Computed values

| Crystal | Space group | Functional | Result |
|---|---|---|---|
| MgCoCrO4 | #74 | r²SCAN+U | unit cell volume (Z = 4) 278.3 Å³ |
| BLi$_{2}$N$_{3}$Sr$_{2}$ | No. 166 | DFT (PBE) | conventional cell volume (hexagonal axes) 350.2 Å³; number of atoms in the cell 24 |
| NbSi$_{2}$TiY$_{2}$ | No. 115 | DFT (r2SCAN) | unit cell volume (Z = 1) 124.1 Å³; volume per atom 20.69 Å³ |
| Cd$_{2}$SeTe$_{5}$Zn$_{4}$ | No. 156 | PET-OMAD-S (machine-learned potential) | cell volume V 348.3 Å³; number of atoms in the cell 12 |
| Ag$_{4}$Ga$_{2}$La | No. 139 | hybrid DFT (HSE06) | unit cell volume 276.2 Å³; number of formula units Z 2 |
| BaLaPt$_{2}$Zn$_{2}$ | No. 164 | DFT (PBEsol) | unit cell volume (Z = 1) 140.5 Å³; volume per atom 23.41 Å³ |
| HfMo$_{2}$N$_{4}$Nb | No. 25 | DFT (r2SCAN) | unit cell volume (Z = 1) 84.29 Å³; volume per atom 10.54 Å³ |
| BeCd$_{4}$SSe$_{4}$ | No. 160 | DFT (PBEsol) | cell volume V (hexagonal axes) 753.6 Å³; number of formula units Z 3; volume per atom 25.12 Å³ |